Simulation summary

crystal & symmetry & system & theory & remark & result \\
\hline
InAg$_2$BSe$_4$ & I$\bar{4}$ & (110)-oriented surface, top layer Se, then AgIn, from the bulk band edges & hybrid DFT (HSE06) & - & VBM depth below vacuum 5.88 eV \\
ZnCo$_2$Zr$_2$ & P4/mbm & - & DFT (r2SCAN) & - & principal EFG component V$_{zz}$ at the Zr site 6.05 ×10²¹ V/m²; EFG asymmetry parameter η at the Zr site 0.50; magnitude of e²qQ/h at the Zr site 25.7 MHz; highest Zr NQR frequency 7.40 MHz; principal EFG component V$_{zz}$ at the Co site -2.97 ×10²¹ V/m²; EFG asymmetry parameter η at the Co site 0.87 \\
Sc3GaN4 & C2/m & - & HSEsol & - & calculated lowest direct bandgap 2.313 eV \\
NbSe$_2$Cl$_2$ & P$\bar{1}$ & p-type transport & r2SCAN with spin–orbit coupling & The undoped crystal's own electrons and holes change the coefficient by 10 μV/K or more up to 10¹⁸ per cm³ at 900 K, and the second set's often at heavier doping and lower temperature too. Those values hang on the gap, and on giving electrons and holes the same relaxation time. r2SCAN usually makes a gap too narrow. HSE06 gives these bands a gap of 1.87 eV & S at carrier concentration 1e+18 cm⁻³ and T = 900 K 300 μV K⁻¹; S at carrier concentration 1e+19 cm⁻³ and T = 900 K 543 μV K⁻¹; S at carrier concentration 1e+20 cm⁻³ and T = 900 K 353 μV K⁻¹; S at carrier concentration 1e+21 cm⁻³ and T = 900 K 150 μV K⁻¹ \\
Al$_3$Ni$_2$W$_3$ & P$\bar{6}$2m & - & DFT (r2SCAN) & - & unit-cell edge length a 6.934 Å; c lattice constant 2.769 Å; ρ 10.80 g/cm³; mean nearest-neighbour distance 2.594 Å; mean bond length at the Ni site for 11-fold coordination 2.623 Å \\
Be$_2$Si$_2$As$_3$P & C2 & - & PBEsol, with HSE06's band energies & - & momentum scattering time of holes 150 fs; hole mobility along the highest-mobility axis (full matrix elements) 850 cm2/V·s; absolute value of the Seebeck coefficient S at p = 10¹⁸ cm⁻³ (p-type, same model) 380 μV K⁻¹; density of states effective mass m*$_d$ of holes from HSE06 bands 0.54 m0; weighted electron mobility μ(m*$_{DOS}$/m$_e$)^(3/2) 200 cm2/V·s; weighted hole mobility μ(m*$_{DOS}$/m$_e$)^(3/2) 250 cm2/V·s \\
Pb$_5$SrSe$_6$ & C2/m & - & r2SCAN+rVV10 & - & principal EFG component V$_{zz}$ at the Sr site -0.073 ×10²¹ V/m²; EFG asymmetry parameter η at the Sr site 0.56; magnitude of e²qQ/h at the Sr site 0.536 MHz; highest Sr NQR frequency 0.087 MHz \\
amorphous Sb33S67 & - & - & r2SCAN+rVV10 & a learned potential made the glass; this method failed its lab check; its conductivities tend to be low & Allen–Feldman thermal conductivity κ$_{AF}$ at 300 K 0.197 W/m·K; 300 K thermal diffusivity 0.140 mm²/s \\
bixbyite indium oxide & Ia$\bar{3}$ & C–Mo defect pair (CO–MoIn) & DFT (r2SCAN) & a level of C_O–Mo_In may be missing & binding energy for C$_{\mathrm{O}}^{+2}$ + Mo$_{\mathrm{In}}^{+1}$ -> (C$_{\mathrm{O}}$–Mo$_{\mathrm{In}}$)$^{+3}$ (> 0 is attractive) 0.98 eV \\
Dy$_2$O$_2$CN$_2$ & P$\bar{3}$m1 & (0001)-oriented surface, top layer O, then Dy, from the bulk band edges & DFT (r2SCAN) & 4f levels left out & conduction band minimum below the vacuum level 1.89 eV \\
Cs4RbCuO2Te & P4/mmm & - & DFT (r2SCAN) & doubtful & average high-frequency dielectric constant 3.430; isotropically averaged refractive index n(λ → ∞) 1.852 \\
SnCrKSe$_4$ & Pm & - & r2SCAN+rVV10 & - & avg. Bader vol. (K) 22.2 Å^3; avg. Bader vol. (Cr) 10.8 Å^3; avg. Bader vol. (Sn) 16.4 Å^3; avg. Bader vol. (Se) 33.4 Å^3 \\
WCa$_2$O$_5$ & C2 & - & DFT (r2SCAN) & - & powder SHG coefficient 1.48 pm/V; d$_{max}$ for E(2ω) ∥ E(ω) 2.19 pm/V; Miller's delta 0.104 pm/V \\
Pd$_{13}$Ni$_2$ & P$\bar{1}$ & - & DFT (r2SCAN) & - & volume magnetization μ$_{0M}$ 0.36 T; P(E$_F$) -72 % \\
Be$_3$HgF$_6$ & R3m & - & hybrid DFT (HSE06) & - & calculated smallest direct gap 4.34 eV \\
Sc2Al2Ge2C & I4/mmm & - & DFT (r2SCAN) & - & DOS(E$_F$) 0.095 per eV per atom \\